rigid-ion Morse (force field) gives MgZnGeO4 (space group No. 12) a cell volume V of 313.6 Å³ and a number of formula units Z of 4.
DFT-r2SCAN gives NaYSSe (space group No. 160) a unit cell volume (hexagonal axes, 12 atoms) of 288.2 Å³.
r2SCAN+rVV10 predicts that Zn3AlAs3 (space group P3m1) has a unit cell volume of 144.9 Å³ and a number of atoms in the cell of 7.
DFT-PBEsol predicts that Ba2GeO4 (space group Ama2) has a unit cell volume (Z = 4) of 491.9 Å³.